DFT results

* La3AsOS2 [C2/m]: DFT-PBEsol conventional cell volume 679.0 Å³, number of atoms in the cell 28, volume per atom 24.25 Å³
* rock-salt SnC: DFT (LDA) unit-cell volume 105.4 Å³, number of atoms in the cell 8
* Mo2Co [Fm-3m]: WC (remark: not the ground state) cell volume V (12 atoms) 183.0 Å³, volume per atom 15.25 Å³
* Mg2TiGeO6 [R3]: rigid-ion Morse (force field) unit-cell volume (hexagonal axes) 307.3 Å³, number of formula units Z 3, volume per atom 10.24 Å³
* PtPdAg4 [Pmmm]: AM05 cell volume (6 atoms) 95.10 Å³
* Y3Sc [Pmm2]: DFT (r2SCAN) unit cell volume (4 atoms) 125.9 Å³
* Cs2SbF6 [Fm-3m]: mBEEF cell volume 819.0 Å³, number of atoms in the cell 36
* Ba3La2Ge2Se4 [R-3m]: r2SCAN+rVV10 cell volume (hexagonal axes) 1021 Å³, number of atoms in the cell 33
* RuRh4Ti5 [P4/mmm]: DFT (LDA) unit-cell volume (Z = 1) 141.3 Å³
* AuIn2AsS2 [I-4m2]: PET-MAD-S 1.6+D3(BJ) (machine-learned potential) unit-cell volume 301.0 Å³, number of formula units Z 2, volume per atom 25.08 Å³
* Cr3O4(OH)2 [C2/m]: r2SCAN+U cell volume V 187.0 Å³, number of atoms in the cell 22
* NaCl-type CuCl: GFN1-xTB (tight binding) volume of the unit cell 133.8 Å³, number of atoms in the cell 8, volume per atom 16.73 Å³
* Ag2CdSnSe3S [Cm]: r2SCAN+rVV10 unit-cell volume 425.8 Å³, number of formula units Z 2, volume per atom 26.61 Å³
* Zr3TiMo4Ge4 [Pm]: DFT-PBEsol unit cell volume (12 atoms) 200.4 Å³, volume per atom 16.70 Å³
* NbVB4 [P6/mmm]: DFT (r2SCAN) unit cell volume 51.00 Å³, number of formula units Z 1
* CsCuCoF7 [Pc]: r2SCAN+U volume of the conventional unit cell (Z = 2) 290.0 Å³
* Cd2MgS3 [P3m1]: PET-OMat-S (machine-learned potential) cell volume (6 atoms) 150.7 Å³
* NbV3O8 [Cmmm]: CHGNet 0.3.0 (machine-learned potential) cell volume (Z = 2) 262.2 Å³
* SrMg3Sb2H2 [P-3m1]: DFT (r2SCAN) unit cell volume (Z = 1) 177.1 Å³
* Ge5Si [Imm2]: PET-MAD-S 1.6 (machine-learned potential) unit cell volume (12 atoms) 268.8 Å³
* Ta5Re2Os8Al5 [I4/mmm]: DFT (r2SCAN) cell volume V 596.8 Å³, number of atoms in the cell 40
* Cu2ZnBr4 [I-42m]: hybrid DFT (HSE06) cell volume 373.1 Å³, number of atoms in the cell 14
* ZrSi5N8 [R-3m]: GFN1-xTB (tight binding) unit-cell volume (hexagonal axes) 398.4 Å³, number of formula units Z 3
* PbTe [Pm-3m]: TPSS unit-cell volume (Z = 1) 62.43 Å³
* YGa [Cmcm]: DFT-PBEsol volume of the conventional unit cell (8 atoms) 185.2 Å³
* Rh3SbTe5 [Pmn2_1]: r2SCAN+rVV10 unit cell volume (54 atoms) 1267 Å³
* LaYZnIn [F-43m]: DFT (r2SCAN) unit-cell volume (Z = 4) 432.5 Å³
* SiSSe [Cmmm]: PBEsol+D3 volume of the conventional unit cell 279.4 Å³, number of formula units Z 4
* Mg2LaNi [Cmcm]: MACE-MPA-0 (machine-learned potential) (remark: doubtful: it relaxed to a cell whose proportions differ from the given one's by over 8%) cell volume 362.1 Å³, number of atoms in the cell 16, volume per atom 22.63 Å³
* CsRbLi2Hg2Se4 [Cmm2]: DFT-PBEsol cell volume V 571.9 Å³, number of formula units Z 2
* TiAuZn [P63/mmc]: TM unit cell volume 95.05 Å³, number of atoms in the cell 6
* Ba3Sr2Ti5O15 [C2/m]: r2SCAN+rVV10 unit cell volume 616.0 Å³, number of formula units Z 2